{"compound": "PdSb3Se6", "space_group": "P21/m", "method": "r2SCAN+rVV10", "Pd 4d PDOS at EF (states/eV/Pd atom)": 0.56, "Sb 5s PDOS at EF (states/eV/Sb atom)": 0.015, "Sb 5p PDOS at EF (states/eV/Sb atom)": 0.11, "Se 4p PDOS at EF (states/eV/Se atom)": 0.20}
{"compound": "PbRb2Te4U", "space_group": "P2/m", "method": "r2SCAN+rVV10", "distance to the convex hull [meV atom⁻¹]": 0.0, "cohesive energy Ec [eV atom⁻¹]": 3.65, "density [g/cm^3]": 6.03, "formation energy with SOC [eV atom⁻¹]": -1.021}
{"compound": "CdSe4SnTl2", "space_group": "I-42m", "method": "OFR2", "cell volume per atom [Å³ per atom]": 28}
{"compound": "Cl6H2Zr", "space_group": "C2/c", "method": "r2SCAN+rVV10", "cell volume per atom [Å³ per atom]": 23}